Calculated properties

β-HgB<sub>4</sub>O<sub>7</sub> | r²SCAN | ν of the strongest IR band 1054 cm^-1 | absolute infrared intensity of the most intense band 1514 km/mol | sum of IR intensities 12312 km/mol | maximum polar-mode LO frequency ω<sub>LO</sub> 1310 cm^-1
Sn<sub>2</sub>(PO<sub>4</sub>)Cl (Ama2, No. 40) | r²SCAN | ν of the strongest IR band 921 cm^-1 | absolute infrared intensity of the most intense band 1211 km/mol | sum of IR intensities 7175 km/mol | maximum polar-mode LO frequency ω<sub>LO</sub> 1117 cm^-1
Ca3SnH2 (Cmcm) | r²SCAN | ν of the strongest IR band 964 cm^-1 | absolute infrared intensity of the most intense band 4840 km/mol | sum of IR intensities 12208 km/mol | maximum polar-mode LO frequency ω<sub>LO</sub> 1129 cm^-1
Na<sub>2</sub>B<sub>2</sub>Se<sub>7</sub> (C2/c, No. 15) | r²SCAN | ν of the strongest IR band 553 cm^-1 | absolute infrared intensity of the most intense band 368 km/mol | sum of IR intensities 1397 km/mol | maximum polar-mode LO frequency ω<sub>LO</sub> 679 cm^-1
ZnAlON (Pca21) | r²SCAN | ν of the strongest IR band 699 cm^-1 | absolute infrared intensity of the most intense band 526 km/mol | sum of IR intensities 2982 km/mol | maximum polar-mode LO frequency ω<sub>LO</sub> 847 cm^-1
MgNiFe4O8 (R3m) | r²SCAN+U and HSE06 | ν of the strongest IR band 334 cm^-1 | absolute infrared intensity of the most intense band 3175 km/mol | sum of IR intensities 10802 km/mol | maximum polar-mode LO frequency ω<sub>LO</sub> 691 cm^-1
Ag3In2GaSe6 (C2) | r²SCAN+rVV10 and r²SCAN | ν of the strongest IR band 205 cm^-1 | absolute infrared intensity of the most intense band 276 km/mol | sum of IR intensities 1849 km/mol | maximum polar-mode LO frequency ω<sub>LO</sub> 252 cm^-1
Sr2MnHfS5 (Cmc21) | r²SCAN and PBEsol+U | ν of the strongest IR band 142 cm^-1 | absolute infrared intensity of the most intense band 886 km/mol | sum of IR intensities 3893 km/mol | maximum polar-mode LO frequency ω<sub>LO</sub> 360 cm^-1